DFT results

| Formula | Space group | Case | Theory | Result |
|---|---|---|---|---|
| CoNi12Ge3 | P4/mmm | - | r2SCAN | energy above the ground-state hull 16 meV atom⁻¹; atomisation energy per atom 4.68 eV atom⁻¹; DOS(E_F) 0.61 per eV per atom; Sommerfeld constant without mass enhancement 23.0 mJ/(mol K²); volumetric mass density 9.30 g/cc |
| Ba3Nb2SnO9 | P-3m1 | under biaxial strain of +1% in the (10-10) plane | PBEsol+DMFT | γ 24.16 mJ/(mol K²) |